Task: estimate the r2SCAN result for Cu2In2TiS4 (P42/mcm).
Answer: unit cell volume (18 atoms) 394.7 Å³ and volume per atom 21.93 Å³